Simulation summary

formula	space group	system	functional	remark	result
WF5	C2/c	-	r²SCAN+U+rVV10	-	Vzz(W) 44.5 ×10²¹ V/m²; (Vxx − Vyy)/Vzz at the W site 0.94
BaAg2TeSe4	I222, orthorhombic	-	r²SCAN+rVV10	-	volume-normalized absorption cross section of a small nanosphere in water (400–700 nm) 13 μm²/μm³; volume-normalized absorption cross section of a small nanosphere in water (700–1350 nm) 3.6 μm²/μm³
Ca3Al2As4	C2/c	As vacancy, site 8f at 0.15 0.09 0.94	r²SCAN with HSE06 band edges	further charges may be stable	emission FWHM at 300 K for hole capture in charge state 0 0.34 eV
Ca2Pt2Al	Immm, orthorhombic	+0.75% uniaxial strain along [001]	BLYP	-	cell volume per atom 22.5 Å³/atom
HgNi	Pm-3m, cubic	on the lattice of AuNi	DFT-LDA	-	theoretical E_gap 0.00 eV
ordered SiSe1.5S0.5	Cm, monoclinic	Vac_{Se}, site 2a at 0.12 0 0.35	DD-RSH-CAM	-	acceptor ionization energy (0/−1) 3.41 eV; (0/−1) CTL below the CBM 0.26 eV
BaB2TeO6	R-3, rhombohedral	-	r2SCAN meta-GGA	-	effective mass of electrons in the (001) plane 0.63 m₀; electron m* (∥ c) 1.4 m₀
Li3V2O2(PO4)2	P-1, triclinic	-	r²SCAN+U	-	3d-projected electron count per V site in the occupied bands 3.0; occupied V 3d band center relative to the valence band maximum -3.29 eV; 3p-projected electron count per P site in the occupied bands 1.0; occupied P 3p band center relative to the valence band maximum -7.24 eV; 2p-projected electron count per O site in the occupied bands 5.1; occupied O 2p band center relative to the valence band maximum -4.69 eV
Au6ZnSb	P4/mmm, tetragonal	-	r2SCAN meta-GGA	-	optical reflectivity R at 450 nm 60 %; optical reflectivity R at 550 nm 68 %; optical reflectivity R at 633 nm 72 %; optical reflectivity R at 650 nm 73 %
Ba2Si (dibarium silicide)	Pnma, orthorhombic	electrons	r²SCAN + spin-orbit coupling	The undoped crystal's own electrons and holes change the coefficient by 10 μV/K or more up to 10¹⁸ per cm³ at 300 K, up to 10¹⁹ at 600 K and up to 10²⁰ at 900 K, and the second set's often at heavier doping and lower temperature too. Those values hang on the gap, and on giving electrons and holes the same relaxation time. r2SCAN usually makes a gap too narrow. HSE06 gives these bands a gap of 0.32 eV	largest ratio of power factor to scattering time at 600 K with a thermopower of at least 100 μV/K in magnitude 6.6 ×10¹⁰ W/(m K² s)
Fe3Rh2Pd3	Pmmm	-	r²SCAN + spin-orbit coupling	-	spin magnetisation 1.35 T
ZnAl2Se3S	P1, triclinic	-	r2SCAN meta-GGA	-	frequency of the highest polar LO mode 458 1/cm